First-principles data

- triclinic In$_3$AsSe$_6$ (P$\bar{1}$), Mg replacing In (MgIn), site 2i at 0.35 0.64 0.64, in the growth that favours it most: r2SCAN+rVV10 with HSE06 band edges formation energy at the VBM for charge state +1 0.91 eV, formation energy at the VBM for charge state 0 0.85 eV, formation energy at the VBM for charge state -1 0.89 eV
- cubic barium aluminum niobium oxide (Ba$_2$AlNbO$_6$) (Fm$\bar{3}$m), native O interstitial (O$_{\mathrm{i}}$), in the growth that favours it most: r2SCAN with HSE06 band edges formation energy at the VBM for charge state +2 2.17 eV, formation energy at the VBM for charge state +1 2.44 eV, formation energy at the VBM for charge state 0 3.38 eV, formation energy at the VBM for charge state -1 6.91 eV, formation energy at the VBM for charge state -2 10.46 eV
- ErCuS2 (Pnma), Er on Cu's site, in the growth that favours it most: r2SCAN with HSE06 band edges formation energy at the VBM for charge state +2 0.39 eV, formation energy at the VBM for charge state 0 4.74 eV, formation energy at the VBM for charge state -1 7.42 eV, formation energy at the VBM for charge state -2 10.29 eV, formation energy at the VBM for charge state -3 13.57 eV
- tetragonal ordered Ga$_{0.5}$Al$_{0.5}$Sb (P$\bar{4}$m2), Si replacing Ga (SiGa), in the growth that favours it most: r2SCAN+rVV10 with HSE06 band edges formation energy at the VBM for charge state +1 0.21 eV, formation energy at the VBM for charge state 0 1.30 eV, formation energy at the VBM for charge state -1 2.70 eV
- orthorhombic La$_4$SiO$_8$ (Pnma), N replacing O (NO), site 4c at 0.34 0.25 0.76, in the growth that favours it most: r2SCAN with HSE06 band edges formation energy at the VBM for charge state 0 1.89 eV, formation energy at the VBM for charge state -1 3.66 eV
- triclinic ordered Hf$_{0.75}$Zr$_{0.25}$O$_2$ (P$\bar{1}$), Hf vacancy (VHf), site 2i at 0.22 0.21 0.48, in the growth that favours it most: r2SCAN with HSE06 band edges (remark: further charges may be stable) formation energy at the VBM for charge state +2 5.84 eV, formation energy at the VBM for charge state +1 5.67 eV, formation energy at the VBM for charge state 0 6.45 eV, formation energy at the VBM for charge state -1 8.31 eV, formation energy at the VBM for charge state -2 10.38 eV, formation energy at the VBM for charge state -3 11.94 eV
- cubic ordered In$_{0.25}$Ga$_{0.75}$As (P$\bar{4}$3m), native Ga interstitial (Ga$_{\mathrm{i}}$), in the growth that favours it most: r2SCAN+rVV10 with HSE06 band edges (remark: further charges may be stable) formation energy at the VBM for charge state +3 1.99 eV, formation energy at the VBM for charge state +2 1.97 eV, formation energy at the VBM for charge state +1 2.03 eV, formation energy at the VBM for charge state 0 3.02 eV
- rhombohedral B$_6$P (R$\bar{3}$m), S replacing P (SP), in the growth that favours it most: r2SCAN with HSE06 band edges formation energy at the VBM for charge state +1 -0.50 eV, formation energy at the VBM for charge state 0 1.24 eV, formation energy at the VBM for charge state -1 4.16 eV
- 2H-WSe$_2$, P interstitial (P$_{\mathrm{i}}$), in the growth that favours it most: r2SCAN+rVV10 with HSE06 band edges formation energy at the VBM for charge state +1 3.02 eV, formation energy at the VBM for charge state 0 3.05 eV, formation energy at the VBM for charge state -1 3.28 eV
- wurtzite-stannite Cu$_2$MgSiS$_4$, S vacancy (VS), site 2a at 0 0.36 0.89, in the growth that favours it most: r2SCAN with HSE06 band edges (remark: further charges may be stable) formation energy at the VBM for charge state +2 1.42 eV, formation energy at the VBM for charge state +1 2.27 eV, formation energy at the VBM for charge state 0 2.41 eV, formation energy at the VBM for charge state -1 4.66 eV, formation energy at the VBM for charge state -2 7.36 eV
- orthorhombic barium platinum titanium oxide (Ba$_4$PtTi$_2$O$_{10}$) (Cmce), K replacing Ba (KBa), site 8f at 0 0.23 0.1, in the growth that favours it most: r2SCAN with HSE06 band edges (remark: further charges may be stable) formation energy at the VBM for charge state 0 0.71 eV, formation energy at the VBM for charge state -1 1.46 eV
- 2H-WS2 (P63/mmc), interstitial H, in the growth that favours it most: r2SCAN+rVV10 with HSE06 band edges formation energy at the VBM for charge state +1 1.55 eV, formation energy at the VBM for charge state 0 2.56 eV, formation energy at the VBM for charge state -1 4.28 eV
- monoclinic LaSb$_3$Te$_6$ (P2$_1$/m), Zr replacing La (ZrLa), in the growth that favours it most: r2SCAN+rVV10 with HSE06 band edges formation energy at the VBM for charge state +2 0.43 eV, formation energy at the VBM for charge state +1 0.26 eV, formation energy at the VBM for charge state 0 1.09 eV
- hexagonal WSeS (P$\bar{6}$m2), Nb replacing W (NbW), site 1a at 0 0 0, in the growth that favours it most: r2SCAN+rVV10 with HSE06 band edges (remark: further charges may be stable) formation energy at the VBM for charge state 0 0.16 eV, formation energy at the VBM for charge state -1 0.25 eV
- Ga7BN8 (Cm), Cr on Ga's site, site 4b at 0.34 0.24 0.17, in the growth that favours it most: r2SCAN with HSE06 band edges formation energy at the VBM for charge state +3 -1.75 eV, formation energy at the VBM for charge state +2 -1.38 eV, formation energy at the VBM for charge state +1 -0.58 eV, formation energy at the VBM for charge state 0 1.31 eV, formation energy at the VBM for charge state -1 4.34 eV, formation energy at the VBM for charge state -2 8.21 eV
- okayamalite (Ca$_2$SiB$_2$O$_7$), B vacancy (VB), in the growth that favours it most: r2SCAN with HSE06 band edges (remark: further charges may be stable) formation energy at the VBM for charge state +3 2.37 eV, formation energy at the VBM for charge state +2 2.26 eV, formation energy at the VBM for charge state +1 2.44 eV, formation energy at the VBM for charge state 0 4.09 eV, formation energy at the VBM for charge state -1 6.17 eV, formation energy at the VBM for charge state -2 9.40 eV
- cubic lutetium aluminum oxide (Lu$_3$Al$_5$O$_{12}$) (Ia$\bar{3}$d), Si replacing Al (SiAl), site 24d at 0.38 0 0.25, in the growth that favours it most: r2SCAN with HSE06 band edges (remark: further charges may be stable) formation energy at the VBM for charge state +1 -4.41 eV, formation energy at the VBM for charge state -1 8.57 eV
- pyrochlore Y$_2$Ge$_2$O$_7$ (Fd$\bar{3}$m), F replacing O (FO), site 48f at 0.42 0.12 0.12, in the growth that favours it most: r2SCAN with HSE06 band edges (remark: further charges may be stable) formation energy at the VBM for charge state +1 -2.51 eV, formation energy at the VBM for charge state -1 7.68 eV
- Ag2VO2(AsO4) (P-1), V vacancy, in the growth that favours it most: r2SCAN with HSE06 band edges formation energy at the VBM for charge state -1 5.63 eV, formation energy at the VBM for charge state -3 9.63 eV, formation energy at the VBM for charge state -4 11.67 eV
- orthorhombic ordered Hg$_{0.5}$Cd$_{0.5}$Te (Pmn2$_1$), La replacing Hg (LaHg), in the growth that favours it most: r2SCAN+rVV10 with HSE06 band edges formation energy at the VBM for charge state +1 0.53 eV, formation energy at the VBM for charge state 0 1.25 eV, formation energy at the VBM for charge state -1 2.65 eV
- monoclinic In$_2$Te$_2$Se (Cc), Sn replacing In (SnIn), site 4a at 0.05 0.26 0.51, in the growth that favours it most: r2SCAN+rVV10 with HSE06 band edges formation energy at the VBM for charge state +1 -0.32 eV, formation energy at the VBM for charge state -1 2.12 eV
- triclinic CsCa(N$_3$)$_3$·H$_2$O (P$\bar{1}$), Cl replacing O (ClO), in equilibrium with the phases into which the crystal would decompose: r2SCAN with HSE06 band edges formation energy at the VBM for charge state -1 4.96 eV
- AgAuIn2O4 (P-6m2), interstitial O, in equilibrium with the phases into which the crystal would decompose: r2SCAN with HSE06 band edges (remark: further charges may be stable) formation energy at the VBM for charge state -1 2.06 eV, formation energy at the VBM for charge state -2 3.64 eV
- Mg2HgZnSe4 (I-42m), Mg vacancy, in the growth that favours it most: r2SCAN+rVV10 with HSE06 band edges formation energy at the VBM for charge state +4 1.20 eV, formation energy at the VBM for charge state +3 1.02 eV, formation energy at the VBM for charge state +2 0.99 eV, formation energy at the VBM for charge state +1 1.99 eV, formation energy at the VBM for charge state 0 2.10 eV, formation energy at the VBM for charge state -1 2.77 eV
- h-BN, P interstitial (P$_{\mathrm{i}}$), in the growth that favours it most: r2SCAN+rVV10 with HSE06 band edges formation energy at the VBM for charge state +1 3.61 eV, formation energy at the VBM for charge state 0 5.50 eV, formation energy at the VBM for charge state -1 8.38 eV, formation energy at the VBM for charge state -2 13.33 eV, formation energy at the VBM for charge state -3 19.40 eV
- rhombohedral ordered Hg$_{0.25}$Cd$_{0.75}$Cl$_2$ (R$\bar{3}$m), Hg vacancy (VHg), in equilibrium with the phases into which the crystal would decompose: r2SCAN+rVV10 with HSE06 band edges (remark: further charges may be stable) formation energy at the VBM for charge state +2 2.90 eV, formation energy at the VBM for charge state +1 2.80 eV, formation energy at the VBM for charge state 0 3.34 eV, formation energy at the VBM for charge state -1 4.73 eV, formation energy at the VBM for charge state -2 5.97 eV
- monoclinic sodium erbium oxide (NaErO$_2$) (C2/c), F replacing O (FO), site 8f at 0.21 0.44 0.21, in the growth that favours it most: r2SCAN with HSE06 band edges (remark: further charges may be stable) formation energy at the VBM for charge state +1 -3.19 eV, formation energy at the VBM for charge state -1 8.66 eV
- RbLiMoO4 (Cc), Rb vacancy, in the growth that favours it most: r2SCAN with HSE06 band edges (remark: further charges may be stable) formation energy at the VBM for charge state 0 2.31 eV, formation energy at the VBM for charge state -1 3.81 eV
- trigonal barium strontium arsenide (BaSr$_2$As$_2$) (P$\bar{3}$m1), Ba-on-Sr antisite (BaSr), in the growth that favours it most: r2SCAN+rVV10 with HSE06 band edges formation energy at the VBM for charge state +1 0.17 eV, formation energy at the VBM for charge state 0 0.28 eV, formation energy at the VBM for charge state -1 2.47 eV
- InAl4Sb5 (Imm2), Pm on In's site, in the growth that favours it most: r2SCAN+rVV10 with HSE06 band edges formation energy at the VBM for charge state +1 2.33 eV, formation energy at the VBM for charge state 0 2.25 eV, formation energy at the VBM for charge state -1 3.71 eV, formation energy at the VBM for charge state -3 7.64 eV
- orthorhombic strontium magnesium arsenide (Sr$_2$MgAs$_2$) (Cmc2$_1$), Pm replacing Sr (PmSr), site 4a at 0 0.04 0, in the growth that favours it most: r2SCAN+rVV10 with HSE06 band edges formation energy at the VBM for charge state +1 -0.74 eV, formation energy at the VBM for charge state 0 1.08 eV
- monoclinic strontium aluminum oxide (SrAl$_4$O$_7$) (C2/c), O vacancy (VO), site 4e at 0 0.47 0.25, in the growth that favours it most: r2SCAN with HSE06 band edges (remark: further charges may be stable) formation energy at the VBM for charge state +2 -5.20 eV, formation energy at the VBM for charge state +1 -1.60 eV, formation energy at the VBM for charge state 0 0.96 eV